- Ba3CaSi2 in Ibam, La on Ba's site, site 4a at 0 0 0.25: HSE06 (remark: further charges may be stable) (1+/0) donor level above the valence band 0.34 eV, (1+/0) donor level below the conduction band 0.00 eV
- Ca4GeN4 in #14, Ge_N, 4e site (0.4, 0.52, 0.61): DD-RSH-CAM (remark: further charges may be stable) (3+/2+) triple donor level above the valence band 0.44 eV, (3+/2+) triple donor level below the conduction band 2.46 eV, (2+/1+) double donor level above the valence band 0.95 eV, (2+/1+) double donor level below the conduction band 1.95 eV, (1+/0) donor level above the valence band 1.53 eV, (1+/0) donor level below the conduction band 1.37 eV
- orthorhombic antiperovskite Ca3AsN, C_N: HSE06 (remark: further charges may be stable) (0/1-) acceptor level above the valence band 0.90 eV, (0/1-) acceptor level below the conduction band 0.80 eV
- double perovskite Ba2YSbO6, W_Sb: r2SCAN with HSE06 band edges (remark: further charges may be stable) (0/1-) acceptor level above the valence band 4.51 eV, (0/1-) acceptor level below the conduction band 1.22 eV
- RhSF in #156, V_S: DD-RSH-CAM (remark: further charges may be stable) (0/1-) acceptor level above the valence band 0.53 eV, (0/1-) acceptor level below the conduction band 1.85 eV, (1-/2-) double acceptor level above the valence band 2.34 eV, (1-/2-) double acceptor level below the conduction band 0.04 eV
- Zn2GeSiP4 in I-4, As on Si's site: r2SCAN with HSE06 band edges (1+/0) donor level above the valence band 1.38 eV, (1+/0) donor level below the conduction band 0.50 eV, (0/1-) acceptor level above the valence band 1.80 eV, (0/1-) acceptor level below the conduction band 0.09 eV
- orthorhombic calcium silicon nitride, V_N, 8c site (0.2, 0.57, 0.41): r2SCAN with HSE06 band edges (remark: further charges may be stable) (3+/1+) transition level above the valence band 1.34 eV, (3+/1+) transition level below the conduction band 3.41 eV, (1+/0) donor level above the valence band 3.50 eV, (1+/0) donor level below the conduction band 1.25 eV, (0/1-) acceptor level above the valence band 3.55 eV, (0/1-) acceptor level below the conduction band 1.19 eV
- CaAl2O4 in P21/m, interstitial Ca: r2SCAN with HSE06 band edges (remark: further charges may be stable) (2+/1+) double donor level above the valence band 5.23 eV, (2+/1+) double donor level below the conduction band 1.66 eV
- La2MgTiO6 (lanthanum magnesium titanate) in #14, V_Mg: r2SCAN with HSE06 band edges (2+/2-) transition level above the valence band 1.05 eV, (2+/2-) transition level below the conduction band 3.89 eV
- SrZn2(AsO4)2 in #14, V_As, 4e site (0.45, 0.7, 0.06): HSE06 (remark: further charges may be stable) (2+/1+) double donor level above the valence band 1.80 eV, (2+/1+) double donor level below the conduction band 3.28 eV, (1+/0) donor level above the valence band 2.26 eV, (1+/0) donor level below the conduction band 2.81 eV, (0/1-) acceptor level above the valence band 2.78 eV, (0/1-) acceptor level below the conduction band 2.29 eV
- Ga3O3(PO4) in R3m, interstitial Li: r2SCAN with HSE06 band edges (1+/0) donor level above the valence band 5.37 eV, (1+/0) donor level below the conduction band 0.06 eV
- Ba3ZnNb2O9 (barium zinc niobium oxide) in #164, F_O, 6i position, fractional coordinates 0.17, 0.83, 0.68: r2SCAN with HSE06 band edges (remark: further charges may be stable) (1+/0) donor level above the valence band 3.92 eV
- GaNbO4 (gallium orthoniobate) in #12, F_O, 4i position, fractional coordinates 0.14, 0, 0.02: r2SCAN with HSE06 band edges (remark: further charges may be stable) (1+/0) donor level above the valence band 4.09 eV, (1+/0) donor level below the conduction band 1.03 eV
- wurtzite BeO in P63mc, vacancy of Be next to interstitial H: HSE06 (1+/0) donor level above the valence band 0.88 eV, (1+/0) donor level below the conduction band 8.70 eV, (0/1-) acceptor level above the valence band 1.56 eV, (0/1-) acceptor level below the conduction band 8.01 eV, (1-/3-) transition level above the valence band 7.87 eV, (1-/3-) transition level below the conduction band 1.71 eV
- Rb2Te3 in Pnma, interstitial H: r2SCAN+rVV10 with HSE06 band edges (1+/0) donor level above the valence band 0.56 eV, (1+/0) donor level below the conduction band 0.82 eV, (0/1-) acceptor level above the valence band 0.56 eV, (0/1-) acceptor level below the conduction band 0.82 eV
- SrCaTeSe in #160, H_i: HSE06 (1+/1-) transition level above the valence band 1.09 eV, (1+/1-) transition level below the conduction band 1.32 eV